First-principles data

According to r2SCAN+rVV10 with HSE06 band edges, a Br-for-Se substitution in Rb₄Th₂(P₂Se₆)₃ [P-1] (site 2i at 0.27 0.03 0.98, in the growth that favours it most) has a ΔH_f (E_F = E_VBM + E_g/2) of 0.98 eV.